Simulation summary

When tetragonal Ir1 Si1 Ta2(100) [No. 86] is calculated with r²SCAN, the work function φ is 4.70 eV.
When cubic B1 Fe2 Pd6(211) [No. 225] is calculated with r²SCAN, the work function φ is 4.64 eV.
When tetragonal Ga2 Ta3(100) [No. 127] is calculated with r²SCAN, the work function φ is 4.06 eV.
We ran r²SCAN on hexagonal Ru7 W1(10-11) [No. 187] (2 Ru termination above 2 Ru and 2 Ru) and found that its work function φ is 4.64 eV.
When orthorhombic Au5 Mn1(101) [No. 59] is calculated with r²SCAN, the work function φ is 4.63 eV.
We ran r²SCAN on a (110) film of Ca1 In1 La1 Zn1 (ca. 8 Å thick, outermost calcium exchanged for europium) and found that its work function φ is 3.28 eV.
We ran r²SCAN on CoSn-type RhPb(0001) (Rh3Pb termination above 2 Pb) and found that its work function φ is 4.47 eV.
When hexagonal In3 Y5(10-11) [No. 193] (Y termination above In) is calculated with r²SCAN, the work function φ is 3.11 eV.
When hexagonal Cu1 Ir1 Mg3 Pd1 Y3(11-20) [No. 174] (Mg termination above Y) is calculated with r²SCAN, the work function φ is 3.12 eV.
We ran r²SCAN on orthorhombic Co5 Mo6 Si7(130) [No. 63] (spin-paired calculation) and found that its work function φ is 4.67 eV.
We ran r²SCAN on orthorhombic Au1 In4 Pd1 Sr2(100) [No. 38] (SrAu termination above In) and found that its work function φ is 2.59 eV.
When the (101) surface of YAg2Si2 [I4/mmm] (ending in half a plane of Y over Ag) is calculated with r²SCAN, the work function φ is 2.84 eV.
When the (100) surface of Ca8In3 [P-1] (ending in Ca over Ca and 2 In) is calculated with r²SCAN, the work function φ is 2.93 eV.
When tetragonal Ge2 Hf3(101) [No. 127] (film 8.1 angstroms in thickness) is calculated with optB88-vdW, the work function φ is 3.98 eV.
When tetragonal Cr1 Ni1(110) [No. 123] is calculated with r²SCAN, the work function φ is 4.20 eV.
When cubic Laves phase ZrMo2(331) is calculated with r²SCAN, the work function φ is 3.67 eV.
When orthorhombic Al4 Cu1 Ni2(010) [No. 38] (film 6.9 angstroms in thickness) is calculated with HSE06, the work function φ is 4.13 eV.
When hexagonal Au1 La1 Sn1(0001) [No. 186] (half a layer of La termination above Au) is calculated with r²SCAN, the work function φ is 1.95 eV.
We ran r²SCAN on orthorhombic C1 Hf3 Si1(011) [No. 63] and found that its work function φ is 3.80 eV.
We ran PBEsol on monoclinic N4 W3 Zr3(100) [No. 5] (film 3.9 angstroms in thickness) and found that its work function φ is 3.32 eV.
When the (110) surface of PrRu4Sb12 [Im-3] (ending in Ru2Sb2 over 2 Sb) is calculated with r²SCAN, the work function φ is 4.59 eV.
When hexagonal Laves phase YOs2(10-11) (YOs termination above Y) is calculated with r²SCAN, the work function φ is 2.95 eV.
We ran r²SCAN on orthorhombic Ag3 Ga1 La2(001) [No. 25] (La termination above Ga) and found that its work function φ is 2.28 eV.
When cubic Bi1 Th1(100) [No. 221] (half a layer of Bi termination above Th) is calculated with r2SCAN+rVV10, the work function φ is 4.71 eV.
We ran r²SCAN on monoclinic Co3 Rh1 Zr4(001) [No. 6] (half a layer of Co termination above Zr) and found that its work function φ is 3.73 eV.
When tetragonal Ir1 Pt1 Si2 Y1(100) [No. 129] (film 8.2 angstroms in thickness) is calculated with HSE12, the work function φ is 4.50 eV.
When orthorhombic Cu1 Pt1 Ta1(102) [No. 62] is calculated with r²SCAN, the work function φ is 4.13 eV.
When the (041) surface of YSn2 [Cmcm] is calculated with r²SCAN, the work function φ is 4.27 eV.
When TiAs2-type HfSb2(010) (film 11.2 angstroms in thickness) is calculated with HISS, the work function φ is 4.45 eV.
When the (20-1) surface of WNiPt [P21/m] (no spin) is calculated with r²SCAN, the work function φ is 5.13 eV.
We ran BEEF-vdW on hexagonal Ir1 La3 Pd2 Sn3(10-10) [No. 189] (film 6.5 angstroms in thickness) and found that its work function φ is 2.93 eV.
When Heusler TiFe2Ga(110) (film 8.1 angstroms in thickness) is calculated with PBEsol (remark: doubtful), the work function φ is 4.60 eV.